DFT results

PBEsol predicts that D022-TiGa3 [I4/mmm] has a min. optical phonon freq. at Γ (imag. as negative) of 111.6 1/cm, a phonon-limited basal-plane resistivity at 300 K of 11.35 μΩ·cm, a phonon-induced electrical resistivity in the c direction at 300 K of 12.60 μΩ·cm, an electron-phonon interaction constant lambda of 0.211 and an electron mean free path at 300 K of 12.83 nm.
PBEsol predicts that TiMo3Al2C2 [P3m1] has a min. optical phonon freq. at Γ (imag. as negative) of 84.88 1/cm, a phonon-limited basal-plane resistivity at 300 K of 13.48 μΩ·cm, a phonon-induced electrical resistivity in the c direction at 300 K of 194.8 μΩ·cm, an electron-phonon interaction constant lambda of 0.277 and an electron mean free path at 300 K of 8.434 nm.
PBEsol predicts that TlInS2 [I4/mcm] has a min. optical phonon freq. at Γ (imag. as negative) of 13.07 1/cm.
PBEsol predicts that ZrSiC2 [P3m1] has a min. optical phonon freq. at Γ (imag. as negative) of 166.3 1/cm.